First-principles data

CsAuPuSe3 in No. 63 by r2SCAN+rVV10 -> absolute local spin moment on Pu including SOC 4.09 μ_B
MgZnTe2 in No. 31, n-type carriers by r2SCAN with spin–orbit coupling -> Seebeck coefficient at 900 K and a carrier concentration of 1e+18 cm⁻³ -576 μV/K, Seebeck coefficient at 900 K and a carrier concentration of 1e+19 cm⁻³ -382 μV/K, Seebeck coefficient at 900 K and a carrier concentration of 1e+20 cm⁻³ -211 μV/K, Seebeck coefficient at 900 K and a carrier concentration of 1e+21 cm⁻³ -106 μV/K
Al3BO6 in Pnma by r²SCAN -> magnetic moment per atom 0.00 μB per atom
Ba6Te3SeS2 in No. 12, F atom occupying a S lattice site by r2SCAN+rVV10 with HSE06 band edges -> (0/+1) charge transition level above the VBM 2.31 eV, (0/+1) charge transition level below the CBM 0.04 eV
K2ScUTe4 in No. 10 by r2SCAN+rVV10 -> absolute local spin moment on U including SOC 2.57 μ_B
Cu5GaO3S in I4/mmm by r2SCAN+rVV10 -> ΔHf -0.55 eV per atom
Ba2LaInS5 in No. 36 by r2SCAN and r2SCAN+rVV10 -> largest linear electro-optic coefficient 1.83 pm/V, maximum electro-optic figure of merit n³r 23.1 pm/V, maximum n³r/ε with ε along the applied field 1.90 pm/V
Cr2CoNi6 in No. 69 by r²SCAN -> Co local moment 1.79 μ_B
RbSbS2 in P-1, P substituting for S (site 3 of 4), 1 in 16 by TASK -> net spin magnetization integrated over the cell 1.005 μ_B, largest on-site spin moment 0.336 μ_B
La5Ta2O12 in C2/m by LDA (remark: doubtful: a missing or small moment may come from starting with too little spin, or none) -> DOS near EF (about ±0.4 eV) 0.100 states/eV per atom
Sr2InGa3Al4 in No. 115 by r²SCAN -> Vzz at the Sr nucleus 1.92 ×10²¹ V/m², EFG asymmetry (Sr) 0.11, Sr quadrupolar coupling constant CQ (absolute value) 14.1 MHz, frequency of the uppermost Sr NQR line 2.35 MHz, Vzz at the In nucleus -11.1 ×10²¹ V/m², EFG asymmetry (In) 0.00
Zr2RhAs in No. 38 by r²SCAN -> Zr 4d projected DOS at the Fermi level (states/eV per Zr atom) 1.04, Rh 4d projected DOS at the Fermi level (states/eV per Rh atom) 0.62, As 4s projected DOS at the Fermi level (states/eV per As atom) 0.016, As 4p projected DOS at the Fermi level (states/eV per As atom) 0.095
BiMnS2Br in No. 12 by r²SCAN -> heat capacity per unit mass at constant volume and 298 K 0.289 J/(g K)
V3FeCo4 in Amm2 by r²SCAN -> shortest V–Fe bond length 2.39 Å, shortest V–Co bond length 2.40 Å, NN Co–Co separation 2.44 Å
AgCrO2 in No. 13 by r2SCAN+U -> Ag rms displacement from equilibrium along a, ⟨u_a²⟩^(1/2), at 298 K 0.071 Å, u_rms(Ag) along b at 298 K 0.094 Å, rms thermal displacement of Ag atoms parallel to c at 298 K 0.095 Å, Cr rms displacement from equilibrium along a, ⟨u_a²⟩^(1/2), at 298 K 0.067 Å, u_rms(Cr) along b at 298 K 0.060 Å, rms thermal displacement of Cr atoms parallel to c at 298 K 0.059 Å
CsAcSnS3 in No. 11 by r2SCAN+rVV10 -> energy separation ΔE to the next valence band 0.72 eV
Chevrel phase TbMo6Se8 by r²SCAN -> Vzz at the Mo nucleus -3.22 ×10²¹ V/m², EFG asymmetry (Mo) 0.94, Mo quadrupolar coupling constant CQ (absolute value) 1.71 MHz, frequency of the uppermost Mo NQR line 0.457 MHz
Ni2In in No. 227 by MACE-MPA-0 (machine-learned potential) -> lowest zone-center optical phonon frequency (negative if imaginary) 31.71 1/cm
CaInO2I in No. 12 by r2SCAN+D3(BJ)-ATM -> lowest zone-center optical phonon frequency (negative if imaginary) 48.11 1/cm, average high-frequency dielectric constant 4.041, static refractive index n(0) averaged over directions 2.010
CoTa3Se6 in No. 182 by r²SCAN -> magnetic moment per atom 0.00 μB per atom
InSnTe3 in No. 148 by r2SCAN+rVV10 -> magnetic moment per atom 0.00 μB per atom
HgZn2BeSe4 in I-42m by r2SCAN+rVV10 -> crystallographic density Dx 6.11 g/cm3, E_compound − E_competing phases 16 meV/atom, atomization energy per atom 3.04 eV per atom
Ag3Fe2Br8 in C2/m by HSE06 -> computed energy gap 0.80 eV
CdHg3ZnSe5 in No. 44 by PET-MAD-S 1.6 (machine-learned potential) (remark: without LO-TO splitting) -> maximum zone-center phonon frequency (no LO-TO splitting) 200 1/cm